Task: estimate the PBEsol+DMFT result for CoW (#221) (in the unit cell of CoFe).
Answer: Sommerfeld coefficient γ 9.678 mJ/(mol K²)

Q: What does PBEsol+DMFT give for CuTi₂P₃ (#115)?
A: The Sommerfeld coefficient γ is 8.418 mJ/(mol K²).

Q: What does PBEsol+DMFT give for Ni3Au2In2 (R-3m)?
A: The Sommerfeld coefficient γ is 12.061 mJ/(mol K²).

Q: What does PBEsol+DMFT give for NbPdGa (#107)?
A: The Sommerfeld coefficient γ is 2.988 mJ/(mol K²).

Q: What does PBEsol+DMFT give for YNi2Ge2 (Fmmm)?
A: The Sommerfeld coefficient γ is 8.545 mJ/(mol K²).

Task: estimate the PBEsol+DMFT result for HfV2N3 (P21/m) (on the lattice of HfTi2N3).
Answer: Sommerfeld coefficient γ 15.480 mJ/(mol K²)

Q: What does PBEsol+DMFT give for a (110) film of CoTi2Se4 (about 10 Å thick)?
A: The Sommerfeld coefficient γ is 37.674 mJ/(mol K²).

Task: estimate the PBEsol+DMFT result for Sc₂HfPd (#123).
Answer: Sommerfeld coefficient γ 12.936 mJ/(mol K²)

Task: estimate the PBEsol+DMFT result for ZrNbBi (#69).
Answer: Sommerfeld coefficient γ 4.089 mJ/(mol K²)

Task: estimate the PBEsol+DMFT result for IrCo₂Ni₈ (#12) (-2% strain applied along the [010] axis).
Answer: Sommerfeld coefficient γ 156.5 mJ/(mol K²)

Q: What does PBEsol+DMFT give for TaRh₂ (#63)?
A: The Sommerfeld coefficient γ is 5.358 mJ/(mol K²).

Task: estimate the PBEsol+DMFT result for Ti₃Se₄Te₂ (#156) (pressure: 3 GPa).
Answer: Sommerfeld coefficient γ 9.657 mJ/(mol K²)